Q: What does HSE06 give for La2Mn2O7 (Fd-3m)?
A: The computed direct band gap is 2.04 eV.

Task: estimate the r2SCAN result for ordered Sc0.5In0.5N (R-3m).
Answer: conduction-band effective mass 0.73 m₀

Q: What does r2SCAN with spin–orbit coupling give for AgVO3 (silver vanadium trioxide) (R-3)?
A: The spin-orbit-induced spin splitting in the valence band is 0.00 meV, the k-linear spin-splitting coefficient of the valence band is 0.00 eV Å, the magnitude of the conduction-band spin splitting is 0.00 meV and the conduction band spin splitting parameter α_c is 0.00 eV Å.

Q: What does r2SCAN give for GeVAsO6 (P312)?
A: The lowest zone-center optical phonon frequency (negative if imaginary) is -195.3 cm-1.